compound; space group; method; Ir magnetic moment [Bohr magnetons]; Cu magnetic moment [Bohr magnetons]
Ni3Ir2Cu; No. 70; r2SCAN; 0.40; 0.10